| crystal | space group | method | mean imaginary dielectric constant ε₂ due to interband transitions at wavelengths of 800 to 2500 nm |
|---|---|---|---|
| YAgGa2Al2 | P-3m1 | r2SCAN | 46 |